First-principles data

Zirconium incorporated on the indium sublattice in bixbyite In₂O₃ was studied in hybrid DFT (HSE06), where its total magnetic moment in charge state +1 equals 0 μB. Fluorine incorporated on the oxygen sublattice paired with gallium incorporated on the germanium sublattice in rutile GeO₂ [P4₂/mnm, #136] was studied in hybrid DFT (HSE06), where its total magnetic moment in charge state 0 equals 0 μB. Tantalum incorporated on the tungsten sublattice in 2H-WSe₂ was studied in hybrid DFT (HSE06), where its total magnetic moment in charge state -1 equals 0 μB. A silicon monovacancy in orthorhombic N2 O1 Si2 [Cmc2₁, #36] was studied in hybrid DFT (HSE06) (remark: v_Si(-4) may not be converged; v_Si can rearrange into a lower defect), where its total magnetic moment in charge state -4 equals 0 μB.